Calculated properties

We ran r²SCAN on cadmium metavanadate (C2/m, No. 12) and found that its rms atomic displacement of cadmium per Cartesian direction at 298 K is 0.098 Å, its rms atomic displacement of vanadium per Cartesian direction at 298 K is 0.083 Å and its rms atomic displacement of oxygen per Cartesian direction at 298 K is 0.116 Å. We ran r²SCAN on intermetallic HfCoZn (Imma, No. 74) and found that its cell volume per atom is 14.8 Å³ per atom. When a Hf-on-Zr substitution in zirconium zinc nitride (Zr2ZnN) (R-3m, No. 166) (sublattice concentration 1/14) is calculated with r2SCAN+rVV10, the substitution energy E_sub is 0.02 eV. We ran r2SCAN+SOC on hole transport in ordered Mg2Ge0.5Si0.5 (P4/mmm, No. 123) (remark: The undoped crystal's own electrons and holes change the coefficient by 10 μV/K or more up to 10¹⁹ per cm³ at 600 K and up to 10²⁰ at 900 K, and the second set's often at heavier doping and lower temperature too. Those values hang on the gap, and on giving electrons and holes the same relaxation time. r2SCAN usually makes a gap too narrow. HSE06 gives these bands a gap of 0.39 eV) and found that its Seebeck coefficient S at T = 300 K and doping concentration 1e+18 cm⁻³ is 533 uV/K, its Seebeck coefficient S at T = 300 K and doping concentration 1e+19 cm⁻³ is 342 uV/K, its Seebeck coefficient S at T = 300 K and doping concentration 1e+20 cm⁻³ is 166 uV/K and its Seebeck coefficient S at T = 300 K and doping concentration 1e+21 cm⁻³ is 47 uV/K.